First-principles data

| compound | symmetry | method | result |
|---|---|---|---|
| Ta4Nb2W3 | P-3m1, #164 | r²SCAN | plasma frequency 6.80 eV; rms Fermi velocity 5.71 ×10⁵ m/s; resistivity times mean free path 6.71 ×10⁻¹⁶ Ω m²; lowest plasma frequency 6.21 eV; highest plasma frequency 7.07 eV; resistivity times mean free path along best axis 6.30 ×10⁻¹⁶ Ω m² |
| Ca4Pt2Cu | R-3m, #166 | r²SCAN | plasma frequency 3.40 eV; rms Fermi velocity 5.22 ×10⁵ m/s; resistivity times mean free path 23.0 ×10⁻¹⁶ Ω m²; lowest plasma frequency 3.26 eV; highest plasma frequency 3.47 eV; resistivity times mean free path along best axis 21.9 ×10⁻¹⁶ Ω m² |
| Sr2Pd4CuSi3 | P-4m2, #115 | r²SCAN | plasma frequency 4.76 eV; rms Fermi velocity 5.79 ×10⁵ m/s; resistivity times mean free path 13.0 ×10⁻¹⁶ Ω m²; lowest plasma frequency 3.46 eV; highest plasma frequency 5.29 eV; resistivity times mean free path along best axis 10.4 ×10⁻¹⁶ Ω m² |
| La2RhCuAu | P21/m | r²SCAN | plasma frequency 2.92 eV; rms Fermi velocity 3.30 ×10⁵ m/s; resistivity times mean free path 20.4 ×10⁻¹⁶ Ω m²; lowest plasma frequency 2.76 eV; highest plasma frequency 3.12 eV; resistivity times mean free path along best axis 18.1 ×10⁻¹⁶ Ω m² |
| AgIn2Al | R3m, #160 | r²SCAN | plasma frequency 7.85 eV; rms Fermi velocity 12.2 ×10⁵ m/s; resistivity times mean free path 10.3 ×10⁻¹⁶ Ω m²; lowest plasma frequency 5.84 eV; highest plasma frequency 8.69 eV; resistivity times mean free path along best axis 8.60 ×10⁻¹⁶ Ω m² |
| SrGaSn | P-6m2, #187 | r²SCAN | plasma frequency 4.53 eV; rms Fermi velocity 7.88 ×10⁵ m/s; resistivity times mean free path 19.7 ×10⁻¹⁶ Ω m²; lowest plasma frequency 3.10 eV; highest plasma frequency 5.10 eV; resistivity times mean free path along best axis 16.1 ×10⁻¹⁶ Ω m² |
| Zr3NiRhAuZn3 | P-6, #174 | r²SCAN | plasma frequency 3.17 eV; rms Fermi velocity 3.48 ×10⁵ m/s; resistivity times mean free path 18.3 ×10⁻¹⁶ Ω m²; lowest plasma frequency 2.47 eV; highest plasma frequency 4.22 eV; resistivity times mean free path along best axis 10.5 ×10⁻¹⁶ Ω m² |
| AgGa3Al | Pmma, #51 | r²SCAN | plasma frequency 6.23 eV; rms Fermi velocity 9.58 ×10⁵ m/s; resistivity times mean free path 13.0 ×10⁻¹⁶ Ω m²; lowest plasma frequency 5.46 eV; highest plasma frequency 7.07 eV; resistivity times mean free path along best axis 10.2 ×10⁻¹⁶ Ω m² |
| ScAu2Al2 | I4/mmm, #139 | r²SCAN | plasma frequency 5.76 eV; rms Fermi velocity 6.41 ×10⁵ m/s; resistivity times mean free path 10.4 ×10⁻¹⁶ Ω m²; lowest plasma frequency 4.66 eV; highest plasma frequency 6.24 eV; resistivity times mean free path along best axis 9.10 ×10⁻¹⁶ Ω m² |
| MnPd2Pt5 | I4/mmm | r²SCAN | plasma frequency 5.37 eV; rms Fermi velocity 4.22 ×10⁵ m/s; resistivity times mean free path 8.68 ×10⁻¹⁶ Ω m²; lowest plasma frequency 4.37 eV; highest plasma frequency 5.81 eV; resistivity times mean free path along best axis 7.58 ×10⁻¹⁶ Ω m² |
| ZnIn3 | Pnma, #62 | r²SCAN | plasma frequency 7.35 eV; rms Fermi velocity 11.0 ×10⁵ m/s; resistivity times mean free path 10.6 ×10⁻¹⁶ Ω m²; lowest plasma frequency 7.21 eV; highest plasma frequency 7.59 eV; resistivity times mean free path along best axis 10.1 ×10⁻¹⁶ Ω m² |
| Y2RuB10 | Pbam, #55 | r²SCAN | plasma frequency 2.44 eV; rms Fermi velocity 4.95 ×10⁵ m/s; resistivity times mean free path 42.6 ×10⁻¹⁶ Ω m²; lowest plasma frequency 2.09 eV; highest plasma frequency 3.00 eV; resistivity times mean free path along best axis 30.3 ×10⁻¹⁶ Ω m² |
| Cr2MnPd9 | P4/mmm, #123 | r²SCAN | plasma frequency 3.70 eV; rms Fermi velocity 2.62 ×10⁵ m/s; resistivity times mean free path 11.1 ×10⁻¹⁶ Ω m²; lowest plasma frequency 3.26 eV; highest plasma frequency 3.90 eV; resistivity times mean free path along best axis 10.2 ×10⁻¹⁶ Ω m² |
| Y6RhS4 | Cmcm, #63 | r²SCAN | plasma frequency 2.38 eV; rms Fermi velocity 3.43 ×10⁵ m/s; resistivity times mean free path 32.2 ×10⁻¹⁶ Ω m²; lowest plasma frequency 1.76 eV; highest plasma frequency 2.80 eV; resistivity times mean free path along best axis 24.9 ×10⁻¹⁶ Ω m² |
| MgIn5Sn4 | P4/mmm, #123 | r²SCAN | plasma frequency 8.30 eV; rms Fermi velocity 12.2 ×10⁵ m/s; resistivity times mean free path 9.08 ×10⁻¹⁶ Ω m²; lowest plasma frequency 8.17 eV; highest plasma frequency 8.37 eV; resistivity times mean free path along best axis 8.97 ×10⁻¹⁶ Ω m² |
| LaRhPb | P-62m | r²SCAN | plasma frequency 2.78 eV; rms Fermi velocity 2.66 ×10⁵ m/s; resistivity times mean free path 19.7 ×10⁻¹⁶ Ω m²; lowest plasma frequency 2.65 eV; highest plasma frequency 3.02 eV; resistivity times mean free path along best axis 16.9 ×10⁻¹⁶ Ω m² |
| L12 PdAu3 | - | r²SCAN | plasma frequency 7.36 eV; rms Fermi velocity 10.6 ×10⁵ m/s; resistivity times mean free path 9.90 ×10⁻¹⁶ Ω m² |
| NaCeAu2P2 | P-3m1, #164 | r²SCAN | plasma frequency 1.24 eV; rms Fermi velocity 4.32 ×10⁵ m/s; resistivity times mean free path 151 ×10⁻¹⁶ Ω m²; lowest plasma frequency 0.94 eV; highest plasma frequency 1.37 eV; resistivity times mean free path along best axis 131 ×10⁻¹⁶ Ω m² |
| HoRhGe2 | Immm | r²SCAN | plasma frequency 3.28 eV; rms Fermi velocity 5.66 ×10⁵ m/s; resistivity times mean free path 26.8 ×10⁻¹⁶ Ω m²; lowest plasma frequency 1.93 eV; highest plasma frequency 4.88 eV; resistivity times mean free path along best axis 12.6 ×10⁻¹⁶ Ω m² |
| Li6CuF12 | R-3, #148 | r²SCAN | plasma frequency 0.47 eV; rms Fermi velocity 0.34 ×10⁵ m/s; resistivity times mean free path 82.0 ×10⁻¹⁶ Ω m²; lowest plasma frequency 0.41 eV; highest plasma frequency 0.57 eV; resistivity times mean free path along best axis 57.2 ×10⁻¹⁶ Ω m² |
| MgPd2Au5 | Pbam, #55 | r²SCAN | plasma frequency 5.30 eV; rms Fermi velocity 9.11 ×10⁵ m/s; resistivity times mean free path 16.8 ×10⁻¹⁶ Ω m²; lowest plasma frequency 5.13 eV; highest plasma frequency 5.47 eV; resistivity times mean free path along best axis 15.5 ×10⁻¹⁶ Ω m² |
| Ti3PdPt2Zn2Al | Amm2, #38 | r²SCAN | plasma frequency 2.38 eV; rms Fermi velocity 3.15 ×10⁵ m/s; resistivity times mean free path 28.8 ×10⁻¹⁶ Ω m²; lowest plasma frequency 1.76 eV; highest plasma frequency 3.17 eV; resistivity times mean free path along best axis 16.1 ×10⁻¹⁶ Ω m² |
| VMo5B4 | P4/m, #83 | r²SCAN | plasma frequency 4.95 eV; rms Fermi velocity 4.82 ×10⁵ m/s; resistivity times mean free path 10.7 ×10⁻¹⁶ Ω m²; lowest plasma frequency 3.69 eV; highest plasma frequency 5.47 eV; resistivity times mean free path along best axis 8.96 ×10⁻¹⁶ Ω m² |
| Pt5Au | P4/mmm | r²SCAN | plasma frequency 6.46 eV; rms Fermi velocity 4.52 ×10⁵ m/s; resistivity times mean free path 6.46 ×10⁻¹⁶ Ω m²; lowest plasma frequency 5.74 eV; highest plasma frequency 6.79 eV; resistivity times mean free path along best axis 5.69 ×10⁻¹⁶ Ω m² |
| Sc4Ir3In | P4/mmm, #123 | r²SCAN | plasma frequency 4.33 eV; rms Fermi velocity 5.25 ×10⁵ m/s; resistivity times mean free path 14.8 ×10⁻¹⁶ Ω m²; lowest plasma frequency 3.71 eV; highest plasma frequency 5.35 eV; resistivity times mean free path along best axis 10.9 ×10⁻¹⁶ Ω m² |
| Mg2MnTi2S6 | C2/m, #12 | r²SCAN | plasma frequency 1.38 eV; rms Fermi velocity 2.27 ×10⁵ m/s; resistivity times mean free path 61.0 ×10⁻¹⁶ Ω m²; lowest plasma frequency 0.21 eV; highest plasma frequency 1.75 eV; resistivity times mean free path along best axis 41.0 ×10⁻¹⁶ Ω m² |
| LiRhIn2 | Fm-3m, #225 | r²SCAN | plasma frequency 7.19 eV; rms Fermi velocity 9.78 ×10⁵ m/s; resistivity times mean free path 9.43 ×10⁻¹⁶ Ω m² |
| MgTa2Co2 | P4/mbm, #127 | r²SCAN | plasma frequency 2.37 eV; rms Fermi velocity 3.09 ×10⁵ m/s; resistivity times mean free path 29.1 ×10⁻¹⁶ Ω m²; lowest plasma frequency 2.14 eV; highest plasma frequency 2.77 eV; resistivity times mean free path along best axis 22.0 ×10⁻¹⁶ Ω m² |
| Sc3HfSb4 | Cmmm | r2SCAN+rVV10 | plasma frequency 3.77 eV; rms Fermi velocity 6.90 ×10⁵ m/s; resistivity times mean free path 24.0 ×10⁻¹⁶ Ω m²; lowest plasma frequency 3.72 eV; highest plasma frequency 3.84 eV; resistivity times mean free path along best axis 23.4 ×10⁻¹⁶ Ω m² |
| Sc3Pt2Ga3 | P-62m, #189 | r²SCAN | plasma frequency 4.17 eV; rms Fermi velocity 4.82 ×10⁵ m/s; resistivity times mean free path 15.0 ×10⁻¹⁶ Ω m²; lowest plasma frequency 2.80 eV; highest plasma frequency 6.05 eV; resistivity times mean free path along best axis 7.68 ×10⁻¹⁶ Ω m² |
| Sn4SbP2 | R-3m | r2SCAN+rVV10 | plasma frequency 4.71 eV; rms Fermi velocity 8.67 ×10⁵ m/s; resistivity times mean free path 20.6 ×10⁻¹⁶ Ω m²; lowest plasma frequency 3.49 eV; highest plasma frequency 5.22 eV; resistivity times mean free path along best axis 17.2 ×10⁻¹⁶ Ω m² |
| Mg2Pt2Al3 | C2/m, #12 | r²SCAN | plasma frequency 5.31 eV; rms Fermi velocity 8.76 ×10⁵ m/s; resistivity times mean free path 16.8 ×10⁻¹⁶ Ω m²; lowest plasma frequency 3.44 eV; highest plasma frequency 6.90 eV; resistivity times mean free path along best axis 10.7 ×10⁻¹⁶ Ω m² |